Computed values

At the DFT-r2SCAN level, ScZrTi2Sb2 in I4mm, tetragonal shows a magnitude of the Zr quadrupole coupling constant of 27.7 MHz, a highest NQR transition frequency for Zr of 8.30 MHz, a zz component of the Ti electric-field-gradient tensor in its principal axis system of -2.42 ×10²¹ V/m², a quadrupole asymmetry parameter for titanium of 0.30, a magnitude of the Ti quadrupole coupling constant of 14.5 MHz and a highest NQR transition frequency for Ti of 3.07 MHz.
At the r2SCAN+rVV10 level, BaSn4Sb2 in R-3m, rhombohedral shows a magnitude of the Sb quadrupole coupling constant of 8.09 MHz and a highest NQR transition frequency for Sb of 2.43 MHz.
At the r2SCAN+rVV10 level, K2Cu2ZrTe4 in C222, orthorhombic shows a magnitude of the Zr quadrupole coupling constant of 12.4 MHz, a highest NQR transition frequency for Zr of 3.72 MHz, a zz component of the Te electric-field-gradient tensor in its principal axis system of 16.6 ×10²¹ V/m² and a quadrupole asymmetry parameter for tellurium of 0.78.
At the DFT-r2SCAN level, BaMnRhAs2 in I-4m2, tetragonal shows a magnitude of the As quadrupole coupling constant of 74.3 MHz and a highest NQR transition frequency for As of 39.1 MHz.
According to r2SCAN+rVV10, MgBi2 in I4/mmm, tetragonal has a magnitude of the Bi quadrupole coupling constant of 307 MHz and a highest NQR transition frequency for Bi of 51.2 MHz.
At the r2SCAN+rVV10 level, C11H10Cl2CuIN2S2 in P-1, triclinic shows a magnitude of the I quadrupole coupling constant of 449 MHz and a highest NQR transition frequency for I of 130 MHz.
At the DFT-r2SCAN level, Na3AuS2 in R-3c, rhombohedral shows a magnitude of the S quadrupole coupling constant of 16.9 MHz and a highest NQR transition frequency for S of 8.45 MHz.
At the DFT-r2SCAN level, TiTaSnC in P-6m2, hexagonal shows a magnitude of the Ta quadrupole coupling constant of 684 MHz, a highest NQR transition frequency for Ta of 147 MHz, a zz component of the C electric-field-gradient tensor in its principal axis system of 0.16 ×10²¹ V/m² and a quadrupole asymmetry parameter for carbon of 0.00.
At the DFT-r2SCAN level, Ca2CuIn6Sn2 in P4/mmm, tetragonal shows a magnitude of the Cu quadrupole coupling constant of 1.59 MHz, a highest NQR transition frequency for Cu of 0.796 MHz, a zz component of the Sn electric-field-gradient tensor in its principal axis system of 18.1 ×10²¹ V/m² and a quadrupole asymmetry parameter for tin of 0.00.
According to DFT-r2SCAN, Zr2IrIn in P4/mmm has a magnitude of the In quadrupole coupling constant of 254 MHz and a highest NQR transition frequency for In of 42.3 MHz.
According to DFT-r2SCAN, ScZrCS in P63mc has a magnitude of the S quadrupole coupling constant of 3.55 MHz and a highest NQR transition frequency for S of 1.77 MHz.
According to DFT-r2SCAN, SrTaIr2Al in I-4m2, tetragonal has a magnitude of the Ta quadrupole coupling constant of 670 MHz, a highest NQR transition frequency for Ta of 144 MHz, a zz component of the Al electric-field-gradient tensor in its principal axis system of 0.61 ×10²¹ V/m², a quadrupole asymmetry parameter for aluminum of 0.00, a magnitude of the Al quadrupole coupling constant of 2.18 MHz and a highest NQR transition frequency for Al of 0.653 MHz.
According to DFT-r2SCAN, NiHf3S6 in R-3, rhombohedral has a magnitude of the S quadrupole coupling constant of 6.25 MHz and a highest NQR transition frequency for S of 3.20 MHz.
According to r2SCAN+rVV10, Ca4BiSbS in I4mm, tetragonal has a magnitude of the Sb quadrupole coupling constant of 160 MHz, a highest NQR transition frequency for Sb of 48.1 MHz, a zz component of the S electric-field-gradient tensor in its principal axis system of 4.28 ×10²¹ V/m², a quadrupole asymmetry parameter for sulfur of 0.00, a magnitude of the S quadrupole coupling constant of 7.18 MHz and a highest NQR transition frequency for S of 3.59 MHz.
At the DFT-r2SCAN level, RbNaPbF6 in P312, trigonal shows a magnitude of the Na quadrupole coupling constant of 1.05 MHz, a highest NQR transition frequency for Na of 0.526 MHz, a zz component of the Pb electric-field-gradient tensor in its principal axis system of 4.92 ×10²¹ V/m², a quadrupole asymmetry parameter for lead of 0.00, a zz component of the F electric-field-gradient tensor in its principal axis system of 13.0 ×10²¹ V/m² and a quadrupole asymmetry parameter for fluorine of 0.06.
According to r2SCAN+rVV10, C18H17BrOTi in P-1, triclinic has a magnitude of the O quadrupole coupling constant of 4.28 MHz, a highest NQR transition frequency for O of 1.28 MHz, a zz component of the Br electric-field-gradient tensor in its principal axis system of 23.4 ×10²¹ V/m², a quadrupole asymmetry parameter for bromine of 0.11, a magnitude of the Br quadrupole coupling constant of 174 MHz and a highest NQR transition frequency for Br of 87.4 MHz.